ZrTa2C [Cmmm]
functional: r²SCAN
density of states at the Fermi level with spin-orbit coupling: 0.56 per eV per atom
cohesive energy with SOC: 7.54 eV atom⁻¹

Zr2Ni4AlSb [P-3m1], 121Sb Mössbauer spectrum
functional: r²SCAN
Sb Mössbauer isomer shift with respect to InSb: 3.19 mm/s
nuclear quadrupole coupling constant of antimony: -3.66 mm/s
Sb-site Vzz: 8.34 ×10²¹ V/m²
ηQ(Sb): 0.00

rhombohedral Ba2IrNi [R3m]
functional: HSE06+D3(BJ)
remark: doubtful: the run may have ended in a false, metastable or unconverged electronic or spin state
lowest zone-center optical phonon frequency (negative if imaginary): -72.29 cm-1

tetragonal LiCdPSe4 [I-4]
functional: optB88-vdW
remark: without LO-TO splitting
ω_max(Γ): 394 cm-1

monoclinic LaSiF7 [P2_1/m]
functional: r²SCAN
crystal density: 4.13 g/cm³

trigonal GaAl3N3P [P3m1]
functional: HISS+SOC
electronic DOS in a window of about ±0.2 eV centered on the Fermi energy: 0.103 states/eV per atom

orthorhombic Ca7Sb3N2 [Cmmm]
functional: r²SCAN
shortest Ca–N distance: 2.38 Å
shortest Ca–Sb distance: 3.28 Å

monoclinic Hf2ZrTiSi4 [Pm], -4.5% uniaxial strain along [100], other dimensions held
functional: r²SCAN
average nearest-neighbour interatomic distance: 2.506 Å
minimum first-shell distance around Zr: 2.628 Å
maximum distance from Zr to its first-shell neighbors: 2.832 Å

rhombohedral Bi6TaO12 [R-3]
functional: r²SCAN
per-atom electron population of the occupied Bi(6s) states: 1.7
centroid of the occupied Bi 6s PDOS (EF = 0): -7.97 eV
per-atom electron population of the occupied Bi(6p) states: 1.3
centroid of the occupied Bi 6p PDOS (EF = 0): -3.57 eV
per-atom electron population of the occupied Ta(5d) states: 2.3
centroid of the occupied Ta 5d PDOS (EF = 0): -3.71 eV

3R-niobium disulphide
functional: HSE12
electronic DOS in a window of about ±0.4 eV centered on the Fermi energy: 0.574 states/eV per atom

Ba5Te4I [Immm]
functional: r2SCAN+rVV10
density of states at the Fermi level: 0.29 per eV per atom

La6AsP5 [C2/m]
functional: r2SCAN+rVV10
As-site Vzz: 0.06 ×10²¹ V/m²
ηQ(As): 0.38
absolute value of eQV_zz/h at the arsenic nucleus: 0.444 MHz
highest As NQR frequency: 0.227 MHz

Gd0.5Y0.5NbO4 [C2/c], random alloy
functional: r²SCAN
alloy mixing energy E_mix: 0.7 meV atom⁻¹
regular-solution coefficient of the mixing energy: 0.017 eV per shared site
crystal density: 6.20 g/cm³
excess volume relative to Vegard's law: 0.0 %

tetragonal Rh2AgZn3 [P4/mmm]
functional: r²SCAN
ρλ along the worst axis: 21.8 ×10⁻¹⁶ Ω m²

non-crystalline Hf0.5Ta0.5O2.25
functional: r²SCAN
remark: a learned potential made the glass
DC dielectric constant: 20.295

Si (110) on BeTe (110)
functional: r2SCAN+rVV10 with HSE06 band edges
barrier height for holes going from Si to BeTe: 0.249 eV
barrier height for electrons going from BeTe to Si: -1.02 eV

tetragonal Ru5Pt4 [I4/mmm]
functional: LDA (VWN)
electronic DOS in a window of about ±0.2 eV centered on the Fermi energy: 0.899 states/eV per atom

tetragonal Pd4Zn3Al [I4/mmm]
functional: PBEsol
remark: without LO-TO splitting
ω_max(Γ): 280 cm-1

PtIn2 (110)/cubic CdSe (110) interface
functional: r2SCAN+rVV10
shortest interatomic distance across the interface: 2.75 Å
interface dipole potential step ΔV: -0.25 eV

triclinic ZnIn2CrO6 [P1]
functional: r2SCAN+U
mean on-site force constant Φii of Zn: 142 N/m
mean on-site force constant Φii of In: 261 N/m
mean on-site force constant Φii of Cr: 388 N/m
mean on-site force constant Φii of O: 199 N/m

orthorhombic SnO (stannous oxide) [Pca2_1]
functional: r2SCAN+rVV10
spontaneous electric polarisation (Ps): 69.7 μC/cm²
switching energy barrier ΔE (upper limit): 31.1 meV atom⁻¹
potential-well depth of the polar phase (upper limit): -20.2 meV atom⁻¹
upper bound on the theoretical polarization switching field: 9.0 MV/cm
energy of the nonpolar reference structure relative to the polar phase: 31.1 meV atom⁻¹

monoclinic MgZn4Ga5 [C2/m]
functional: r²SCAN
reflectivity (450 nm): 76 %
reflectivity (550 nm): 74 %
reflectivity (633 nm): 74 %
reflectivity (650 nm): 74 %

Sr4RhCl3 [P2/c]
functional: r2SCAN+rVV10
plasma frequency ωp: 0.57 eV
Fermi velocity vF (rms): 1.64 ×10⁵ m/s
product of resistivity and mean free path: 268 ×10⁻¹⁶ Ω m²
smallest principal plasma frequency: 0.42 eV
maximum Drude plasma frequency: 0.79 eV
resistivity–mean free path product along the best axis: 155 ×10⁻¹⁶ Ω m²

tetragonal Ir4Zn2SnGe [P4/mmm]
functional: r²SCAN
Ir 5d partial density of states at the Fermi level per eV per Ir atom: 0.39
Zn 3d partial density of states at the Fermi level per eV per Zn atom: 0.013
Sn 5s partial density of states at the Fermi level per eV per Sn atom: 0.071
Sn 5p partial density of states at the Fermi level per eV per Sn atom: 0.15
Ge 4s partial density of states at the Fermi level per eV per Ge atom: 0.077
Ge 4p partial density of states at the Fermi level per eV per Ge atom: 0.14